First-principles data

| Crystal | Symmetry | Theory | Result |
|---|---|---|---|
| (331)-oriented Fe4MnHf surface | F-43m | r²SCAN | surface energy 2.45 J/m² |
| Al2WMo | P4mm | GGA-PBEsol | density of states within about 0.2 eV of the Fermi level 0.473 states/eV per atom; mean Fermi velocity 4.557 10⁵ m/s; shear modulus (Hill average) 110.9 GPa; Young's modulus (Hill average) 277.6 GPa; elastic constant C11 307.7 GPa; elastic constant C12 120.5 GPa |